MnPdRhO6 (P-31c, #163) was studied in r2SCAN, where its Mn 3d orbital occupancy per atom equals 4.9, its mean energy of the filled manganese 3d states measured from the Fermi level equals -3.92 eV, its Pd 4d orbital occupancy per atom equals 7.8, its mean energy of the filled palladium 4d states measured from the Fermi level equals -4.60 eV, its Rh 4d orbital occupancy per atom equals 6.9 and its mean energy of the filled rhodium 4d states measured from the Fermi level equals -3.59 eV.
Within r2SCAN+rVV10, Sr5Sb3 (P63/mcm, #193) is found to have a Sb 5s orbital occupancy per atom of 1.8, a mean energy of the filled antimony 5s states measured from the Fermi level of -9.20 eV, a Sb 5p orbital occupancy per atom of 4.9 and a mean energy of the filled antimony 5p states measured from the Fermi level of -2.34 eV.
Within r2SCAN, EuThF6 (Cmme) is found to have a Th 5f orbital occupancy per atom of 0.6, a Th 5f-band center vs. VBM (occupied states) of -7.80 eV, a F 2p orbital occupancy per atom of 5.5 and a F 2p-band center vs. VBM (occupied states) of -7.75 eV.
Within r2SCAN, NiAuF (Cmc21, #36) is found to have a Ni 3d orbital occupancy per atom of 8.4, a mean energy of the filled nickel 3d states measured from the Fermi level of -2.75 eV, an Au 5d orbital occupancy per atom of 9.7, a mean energy of the filled gold 5d states measured from the Fermi level of -4.28 eV, a F 2p orbital occupancy per atom of 5.7 and a mean energy of the filled fluorine 2p states measured from the Fermi level of -6.34 eV.
Ba2CuAgP2 (P-6m2) was studied in r2SCAN+rVV10, where its P 3p orbital occupancy per atom equals 4.7 and its mean energy of the filled phosphorus 3p states measured from the Fermi level equals -2.72 eV.
Within r2SCAN, Li10Se4S (R-3m, #166) is found to have a Se 4p orbital occupancy per atom of 5.4, a Se 4p-band center vs. VBM (occupied states) of -1.35 eV, a S 3p orbital occupancy per atom of 5.4 and a S 3p-band center vs. VBM (occupied states) of -1.71 eV.
Within r2SCAN, Na4Cd3PaO8 (R-3m, #166) is found to have an O 2p orbital occupancy per atom of 5.0 and a mean energy of the filled oxygen 2p states measured from the Fermi level of -1.75 eV.
Sr2(PO4)I (P21/c, #14) was studied in r2SCAN, where its P 3p orbital occupancy per atom equals 1.0, its P 3p-band center vs. VBM (occupied states) equals -5.12 eV, its O 2p orbital occupancy per atom equals 5.1, its O 2p-band center vs. VBM (occupied states) equals -2.81 eV, its I 5p orbital occupancy per atom equals 5.7 and its I 5p-band center vs. VBM (occupied states) equals -0.75 eV.
Within r2SCAN, Ta3CoGa2C (Fd-3m) is found to have a Ta 5d orbital occupancy per atom of 3.9, a mean energy of the filled tantalum 5d states measured from the Fermi level of -3.23 eV, a Co 3d orbital occupancy per atom of 7.9, a mean energy of the filled cobalt 3d states measured from the Fermi level of -1.86 eV, a Ga 4s orbital occupancy per atom of 1.0 and a mean energy of the filled gallium 4s states measured from the Fermi level of -7.73 eV.
C13H17BrO3 (P21) was studied in r2SCAN+rVV10, where its C 2p orbital occupancy per atom equals 2.8, its C 2p-band center vs. VBM (occupied states) equals -5.00 eV, its H 1s orbital occupancy per atom equals 0.6, its H 1s-band center vs. VBM (occupied states) equals -5.62 eV, its O 2p orbital occupancy per atom equals 4.7 and its O 2p-band center vs. VBM (occupied states) equals -4.39 eV.
VRh6Sn (P4/mmm, #123) was studied in r2SCAN, where its Sn 5p orbital occupancy per atom equals 2.5 and its mean energy of the filled tin 5p states measured from the Fermi level equals -4.39 eV.
C9H7AgBF4N7 (P21/m, #11) was studied in r2SCAN+rVV10, where its Ag 4d orbital occupancy per atom equals 9.9, its Ag 4d-band center vs. VBM (occupied states) equals -1.97 eV, its B 2p orbital occupancy per atom equals 0.8, its B 2p-band center vs. VBM (occupied states) equals -7.21 eV, its C 2p orbital occupancy per atom equals 2.5 and its C 2p-band center vs. VBM (occupied states) equals -6.11 eV.
Rh3IrSn4 (Pm, #6) was studied in r2SCAN, where its Sn 5p orbital occupancy per atom equals 2.4 and its mean energy of the filled tin 5p states measured from the Fermi level equals -3.39 eV.
Within r2SCAN, Ba2Pt4Ge3As (P-4m2, #115) is found to have a Ba 5p orbital occupancy per atom of 6.0, a mean energy of the filled barium 5p states measured from the Fermi level of -13.20 eV, a Pt 5d orbital occupancy per atom of 9.1, a mean energy of the filled platinum 5d states measured from the Fermi level of -3.52 eV, a Ge 4s orbital occupancy per atom of 1.6 and a mean energy of the filled germanium 4s states measured from the Fermi level of -8.73 eV.
Within r2SCAN, NbV2Sn (Ama2, #40) is found to have a Nb 4d orbital occupancy per atom of 4.5, a mean energy of the filled niobium 4d states measured from the Fermi level of -1.93 eV, a V 3d orbital occupancy per atom of 3.9, a mean energy of the filled vanadium 3d states measured from the Fermi level of -1.46 eV, a Sn 5s orbital occupancy per atom of 1.3 and a mean energy of the filled tin 5s states measured from the Fermi level of -8.50 eV.
Within r2SCAN, MgGa7 (Fm-3m, #225) is found to have a Ga 4s orbital occupancy per atom of 1.3, a mean energy of the filled gallium 4s states measured from the Fermi level of -5.37 eV, a Ga 4p orbital occupancy per atom of 1.9 and a mean energy of the filled gallium 4p states measured from the Fermi level of -4.25 eV.